Simulation summary

When IrCrTe (Cmcm) is calculated with r²SCAN+rVV10, the elastic constant C<sub>11</sub> is 174 GPa, the elastic constant C<sub>12</sub> is 20.3 GPa, the elastic constant C<sub>13</sub> is 32.2 GPa, the elastic constant C<sub>22</sub> is 44.0 GPa, the elastic constant C<sub>23</sub> is 20.5 GPa and the elastic constant C<sub>33</sub> is 200 GPa.

When GaAl4P5 (I-4) is calculated with GGA-PBEsol, the theoretical min. direct gap is 1.931 eV.

When AuV<sub>6</sub>Si (Pm-3) is calculated with r²SCAN+rVV10, the mean atomic volume is 13.4 Å3/atom.

We ran r²SCAN+U on β-V<sub>6</sub>Fe<sub>4</sub>Cu<sub>3</sub>O<sub>24</sub> and found that its number of electrons in occupied 2p states per O atom is 4.9 and its centre of gravity of the occupied O 2p states with respect to the top of the valence band is -2.61 eV.

When LuNaSiO<sub>4</sub> (Pnma) is calculated with r2SCAN meta-GGA, the theoretical smallest valence-to-conduction band separation at the same k-point is 4.96 eV.

We ran GGA-PBEsol on Te<sub>Nb</sub> in NbLaBa<sub>2</sub>O<sub>6</sub> (C2/m) (1 out of 4) (remark: doubtful) and found that its substitution energy E<sub>sub</sub> is 6.43 eV.

When trigonal V<sub>6</sub>C<sub>5</sub> is calculated with r2SCAN meta-GGA, the elastic constant C<sub>11</sub> is 480 GPa, the elastic constant C<sub>12</sub> is 120 GPa, the elastic constant C<sub>13</sub> is 137 GPa, the elastic constant C<sub>33</sub> is 508 GPa, the elastic constant C<sub>44</sub> is 197 GPa and the elastic constant C<sub>15</sub> is 15.1 GPa.

We ran r²SCAN+rVV10 on SnSO<sub>4</sub> (P-1) and found that its theoretical smallest valence-to-conduction band separation at the same k-point is 4.50 eV and its theoretical electronic band gap E<sub>g</sub> with SOC included is 4.09 eV.

We ran r²SCAN+U on BaUCl6 (R-3) and found that its effective density of states for holes at T = 300 K is 1e+21 cm^-3, its valence-band separation E<sub>v1</sub> − E<sub>v2</sub> within the VBM spin channel is 0.04 eV and its ΔE to VB top of opposite spin is 1.43 eV.

When Al<sub>2</sub>InSb<sub>3</sub> (Cc) (300 K) is calculated with r²SCAN+rVV10, the upper cut-off frequency enclosing 50% of the integrated spectral thermal conductivity κ(ω) for 100 nm grains is 56 cm-1 and the upper cut-off frequency enclosing 90% of the integrated spectral thermal conductivity κ(ω) for 100 nm grains is 114 cm-1.

When Zn<sub>7</sub>Rh<sub>4</sub>La<sub>3</sub> (C2/m) is calculated with r2SCAN meta-GGA, the imaginary part of the interband dielectric function at 3 eV is 13 and the imaginary part of the interband dielectric function at 5 eV is 6.8.

When CoSrTeO<sub>6</sub> (C2) is calculated with r²SCAN+U, the number of electrons in occupied 2p states per O atom is 5.0 and the centre of gravity of the occupied O 2p states with respect to the top of the valence band is -2.35 eV.

We ran HSE06 hybrid DFT on VOF (Pmn2<sub>1</sub>) and found that its high-frequency relative permittivity is 4.13, its refractive index (RI) is 2.03, its birefringence δ is 0.169, its below-bandgap Fresnel reflectance is 0.116 and its electronic polarisability is 4.02 Å³ per formula unit.

When Ti3Nb3B4 (Amm2) is calculated with r2SCAN meta-GGA, the D(E<sub>F</sub>) is 0.76 per eV per atom.

When TiNpRbO<sub>5</sub> (C2/c) is calculated with r²SCAN+U, the ΔE<sub>hull</sub> is 85 meV/atom and the density ρ is 5.51 g/cm³.

We ran r²SCAN+rVV10 with HSE06 band edges on Br<sub>i</sub> in RbCs<sub>2</sub>Ge<sub>2</sub>Br<sub>7</sub> (C2/m) (host decomposition products as atomic reservoirs) (remark: further charges may be stable) and found that its E<sub>form</sub> (E<sub>F</sub> at midgap) is 0.02 eV.